Computed values

With HISS, we obtain for Pt5Fe4 [No. 139] a net moment of 15.92 μB/formula unit.

With r²SCANh, we obtain for ZrZn16Si7O32 [No. 82] a total spin moment of 0.00 μB/formula unit.

Calculations on CaY4Sb4Te [I4/m] with r2SCAN yield a total magnetic moment per formula unit of 0.00 μB.

Calculations on SnFeF4 [No. 65] with r2SCAN (remark: another spin order may be lower) yield a magnetic moment of 4.00 μB/formula unit.